Formula  Space group  Theory  Result
Mg3ZnSe4  P4/mmm  DFT (PBEsol)  unit-cell volume 157.9 Å³; number of formula units Z 1
Sr2Au2GeSi  P-6m2  r2SCAN meta-GGA  cell volume V 149.6 Å³; number of formula units Z 1